First-principles data

HfNa8Si6O18 (R-3m, no. 166) was studied in DFT-r2SCAN, where its mean specific surface energy of the Wulff polyhedron equals 1.17 J/m^2, its ECS flatness equals 1.57, its elongation of the equilibrium crystal shape equals 1 and its formation energy of a 5 nm nanoparticle equals -2.658 eV per atom.
Sc24K13S40 (P3m1, no. 156) was studied in r²SCAN+rVV10, where its mean specific surface energy of the Wulff polyhedron equals 0.35 J/m^2, its fraction of the Wulff shape covered by the predominant {hkl} family equals 59 %, its ECS flatness equals 3.3, its elongation of the equilibrium crystal shape equals 1, its particle sphericity from the Wulff construction equals 0.68 and its formation energy of a 5 nm nanoparticle equals -1.995 eV per atom.
ordered Ba0.5Sr0.5Sc3TiOs3Sb (P4mm, no. 99) was studied in DFT-r2SCAN, where its mean specific surface energy of the Wulff polyhedron equals 0.61 J/m^2, its fraction of the Wulff shape covered by the predominant {hkl} family equals 76 %, its ECS flatness equals 5.85, its elongation of the equilibrium crystal shape equals 1, its particle sphericity from the Wulff construction equals 0.58 and its formation energy of a 5 nm nanoparticle equals -0.555 eV per atom.
Within DFT-r2SCAN, Mn3B4 (Immm, no. 71) is found to have a mean specific surface energy of the Wulff polyhedron of 2.32 J/m^2, an ECS flatness of 1.04, an elongation of the equilibrium crystal shape of 1, a particle sphericity from the Wulff construction of 0.91 and a formation energy of a 5 nm nanoparticle of -0.239 eV per atom.